Simulation summary

MgZn2Se3 (space group Cc), Li on Zn's site, site 4a at 0.0 0.25 0.5 by r2SCAN with HSE06 band edges (remark: further charges may be stable) => transition level above valence band (0/-1) 0.43 eV, transition level below conduction band (0/-1) 2.35 eV